Calculated properties

| Crystal | Space group | Case | Method | Harmonic heat capacity at 298 K by a learned potential [J/(mol K)] | measured |
|---|---|---|---|---|---|
| CuSb5S8 | P-1 | - | a learned potential, harmonic, at constant volume, on a structure that the potential relaxed and DFT didn't | 325 | - |
| Zr3Ni3Sb4 | I-43d | element: Sb | a learned potential, harmonic, at constant volume, on a structure that the potential relaxed and DFT didn't | 235 | - |
| Al2SiCN2 | P63mc | - | a learned potential, harmonic, at constant volume, on a structure that the potential relaxed and DFT didn't | 85.8 | - |
| CaMgGe | Pnma | element: Ge | a learned potential, harmonic, at constant volume, on a structure that the potential relaxed and DFT didn't | 70.2 | - |
| Li3PdHF2 | R3m | - | a learned potential, harmonic, at constant volume, on a structure that the potential relaxed and DFT didn't | 133.0 | - |
| potarite (PdHg) | - | - | a learned potential, harmonic, at constant volume, on a structure that the potential relaxed and DFT didn't | 48.6 | - |
| ordered K0.5Na0.5Cl | Imma | element: Na | a learned potential, harmonic, at constant volume, on a structure that the potential relaxed and DFT didn't | 48.0 | - |
| LuPt2Ga2 | I4/mmm | - | PET-MAD, harmonic, at constant volume, on a structure that the potential relaxed and DFT didn't | 120.5 | - |
| CsCuCd2Se3 | Ama2 | element: Cs | a learned potential, harmonic, at constant volume, on a structure that the potential relaxed and DFT didn't | 169.4 | - |
| Nd4Ti4O9Se5 | P4/mmm | - | a learned potential, harmonic, at constant volume, on a structure that the potential relaxed and DFT didn't | 466 | - |
| Sr2NdZn5 | Cmcm | - | a learned potential, harmonic, at constant volume, on a structure that the potential relaxed and DFT didn't | 195.2 | - |
| LaAgOSe | P4/nmm | element: Ag | a learned potential, harmonic, at constant volume, on a structure that the potential relaxed and DFT didn't | 91.2 | - |
| Cs2Se | Fm-3m | - | a learned potential, harmonic, at constant volume, on a structure that the potential relaxed and DFT didn't | 74.1 | Cs2Se (phase not stated): heat capacity 76 J/(mol K) (298.15 K) |
| TiFe6Si | P4/mmm | - | a learned potential, harmonic, at constant volume, on a structure that the potential relaxed and DFT didn't | 179.2 | - |
| Sc2ZrO5 | P-1 | - | a learned potential, harmonic, at constant volume, on a structure that the potential relaxed and DFT didn't | 148.0 | - |
| Ca2La2Cu4O9 | C2/m | - | a learned potential, harmonic, at constant volume, on a structure that the potential relaxed and DFT didn't | 350 | - |
| Ba3In3Ge20 | Pm-3n | element: Ba | a learned potential, harmonic, at constant volume, on a structure that the potential relaxed and DFT didn't | 616 | - |
| YNi2Pt3 | Imma | element: Y | a learned potential, harmonic, at constant volume, on a structure that the potential relaxed and DFT didn't | 142.2 | - |
| K3CuSi4 | Ama2 | - | a learned potential, harmonic, at constant volume, on a structure that the potential relaxed and DFT didn't | 184.0 | - |
| Ca3CoAlO6 | R-3c | element: Ca | a learned potential, harmonic, at constant volume, on a structure that the potential relaxed and DFT didn't | 206 | - |
| Zr(SO4)2 | P-3m1 | - | a learned potential, harmonic, at constant volume, on a structure that the potential relaxed and DFT didn't | 173 | Zr(SO4)2 (Pnma): heat capacity 41 cal/(mol K) (single crystal, 298.15 K) |
| CsY5CoI8 | P4/m | - | PET-OMat, harmonic, at constant volume, on a structure that the potential relaxed and DFT didn't | 366 | - |
| orthorhombic perovskite YScO3 | - | - | a learned potential, harmonic, at constant volume, on a structure that the potential relaxed and DFT didn't | 96.5 | - |
| TaO(PO4) | Imm2 | - | a learned potential, harmonic, at constant volume, on a structure that the potential relaxed and DFT didn't | 112.7 | - |